Computed values

* magnesium metagermanate [Pbca]: DFT (r2SCAN) number of electrons in occupied 4s states per Ge atom 0.5, occupied Ge 4s band center relative to the valence band maximum -7.16 eV, number of electrons in occupied 4p states per Ge atom 1.0, occupied Ge 4p band center relative to the valence band maximum -4.02 eV, number of electrons in occupied 2p states per O atom 5.2, occupied O 2p band center relative to the valence band maximum -2.31 eV
* Fe2CoPdN [P4/mmm]: DFT (r2SCAN) number of electrons in occupied 2p states per N atom 4.4, barycentre of the filled part of the N 2p band referenced to the Fermi energy -6.68 eV
* PbTe [P63/mmc]: r2SCAN+rVV10 number of electrons in occupied 6s states per Pb atom 2.0, occupied Pb 6s band center relative to the valence band maximum -8.17 eV, number of electrons in occupied 6p states per Pb atom 1.8, number of electrons in occupied 5s states per Te atom 1.8, occupied Te 5s band center relative to the valence band maximum -11.20 eV, number of electrons in occupied 5p states per Te atom 4.4
* LiCo(SeO4)2 [C2/m]: r2SCAN+U number of electrons in occupied 3d states per Co atom 6.8, occupied Co 3d band center relative to the valence band maximum -4.79 eV, number of electrons in occupied 4p states per Se atom 1.4, occupied Se 4p band center relative to the valence band maximum -5.57 eV, number of electrons in occupied 2p states per O atom 4.9, occupied O 2p band center relative to the valence band maximum -2.54 eV
* C20H28N2O10 [P-1]: r2SCAN+rVV10 number of electrons in occupied 2p states per N atom 4.1, occupied N 2p band center relative to the valence band maximum -5.50 eV
* Mg5PdIn2Ga2 [P4/mbm]: DFT (r2SCAN) number of electrons in occupied 4d states per Pd atom 9.7, barycentre of the filled part of the Pd 4d band referenced to the Fermi energy -3.44 eV, number of electrons in occupied 5s states per In atom 1.4, barycentre of the filled part of the In 5s band referenced to the Fermi energy -5.18 eV, number of electrons in occupied 5p states per In atom 2.4, barycentre of the filled part of the In 5p band referenced to the Fermi energy -3.02 eV
* Rb8As2Te [Immm]: r2SCAN+rVV10 number of electrons in occupied 5s states per Te atom 1.8, occupied Te 5s band center relative to the valence band maximum -10.50 eV, number of electrons in occupied 5p states per Te atom 5.3, occupied Te 5p band center relative to the valence band maximum -2.21 eV
* LaCu3Pd4O12 [Im-3]: r2SCAN+U number of electrons in occupied 4d states per Pd atom 8.0, barycentre of the filled part of the Pd 4d band referenced to the Fermi energy -4.37 eV, number of electrons in occupied 2p states per O atom 4.9, barycentre of the filled part of the O 2p band referenced to the Fermi energy -3.98 eV
* benjaminite (Ag3Bi7S12): DFT (r2SCAN) number of electrons in occupied 4d states per Ag atom 9.8, occupied Ag 4d band center relative to the valence band maximum -3.21 eV, number of electrons in occupied 6s states per Bi atom 2.0, occupied Bi 6s band center relative to the valence band maximum -10.57 eV, number of electrons in occupied 6p states per Bi atom 2.2, number of electrons in occupied 3p states per S atom 4.7
* Zr3RuO [Cmcm]: DFT (r2SCAN) number of electrons in occupied 4d states per Zr atom 2.8, barycentre of the filled part of the Zr 4d band referenced to the Fermi energy -2.17 eV, number of electrons in occupied 4d states per Ru atom 7.3, barycentre of the filled part of the Ru 4d band referenced to the Fermi energy -2.63 eV, number of electrons in occupied 2p states per O atom 4.9, barycentre of the filled part of the O 2p band referenced to the Fermi energy -6.93 eV
* Sr3Au6Sn2Si [P-3m1]: DFT (r2SCAN) number of electrons in occupied 3p states per Si atom 3.5, barycentre of the filled part of the Si 3p band referenced to the Fermi energy -4.18 eV
* SrNiCuSi2 [I-4m2]: DFT (r2SCAN) number of electrons in occupied 3d states per Ni atom 8.9, barycentre of the filled part of the Ni 3d band referenced to the Fermi energy -1.96 eV, number of electrons in occupied 3d states per Cu atom 9.7, barycentre of the filled part of the Cu 3d band referenced to the Fermi energy -3.69 eV, number of electrons in occupied 3p states per Si atom 3.4, barycentre of the filled part of the Si 3p band referenced to the Fermi energy -2.99 eV